First-principles data

NaSe (sodium diselenide) (P$\bar{1}$, No. 2) / PBEsol / unit cell volume 107.4 Å³ / number of atoms in the cell 4
Sn$_{2}$SO$_{2}$ (Cm, No. 8) / rVV10 / volume of the conventional unit cell 394.8 Å³ / number of formula units Z 4
Gd$_{3}$BiRh$_{4}$O$_{14}$ (R$\bar{3}$m, No. 166) / r2SCAN / unit cell volume (hexagonal axes, Z = 3) 797.3 Å³
TaRuIrAl (Pmmm, No. 47) / r2SCAN / volume of the conventional unit cell 59.20 Å³ / number of formula units Z 1
Cr$_{5}$ReB$_{4}$ (Amm2, No. 38) / r2SCAN / unit cell volume 184.2 Å³ / number of formula units Z 2
Ga15Si2N15 (R3m) / r2SCAN / unit cell volume (hexagonal axes) 1134 Å³ / number of formula units Z 3
Ba2Zn4Al2SiGe (Amm2) / HSE06 / volume of the unit cell 439.7 Å³ / number of formula units Z 2 / volume per atom 21.99 Å³
RbY$_{3}$Te$_{8}$ (P2$_{1}$/c, No. 14) / r²SCAN+rVV10 / conventional cell volume (Z = 4) 1574 Å³
BaLa (P$\bar{3}$m1, No. 164) / r2SCAN / unit cell volume (Z = 2) 194.2 Å³
La$_{3}$CuGeS$_{7}$ (P6$_{3}$, No. 173) / r2SCAN / cell volume (24 atoms) 550.5 Å³ / volume per atom 22.94 Å³
InAl$_{4}$PAs$_{4}$ (Imm2, No. 44) / MS-B86bl / conventional cell volume 477.0 Å³ / number of formula units Z 2 / volume per atom 23.85 Å³
Ta$_{2}$Mo$_{2}$Ge$_{3}$Si$_{5}$ (Amm2, No. 38) / r2SCAN / conventional cell volume 349.7 Å³ / number of formula units Z 2 / volume per atom 14.57 Å³
Pt2AgGa (P4/mmm) / HISS+SOC / unit cell volume (Z = 1) 61.10 Å³
Mn$_{2}$FeGa (P4/mmm, No. 123) / PBEsol / conventional cell volume 46.39 Å³ / number of atoms in the cell 4 / volume per atom 11.60 Å³
HfNbNi$_{2}$ (R$\bar{3}$m, No. 166) / r2SCAN / cell volume V (hexagonal axes, 168 atoms) 2483 Å³
ordered Sc$_{0.75}$Ga$_{0.25}$N (Pm, No. 6) / rev-vdW-DF2 / conventional cell volume 103.4 Å³ / number of atoms in the cell 8 / volume per atom 12.93 Å³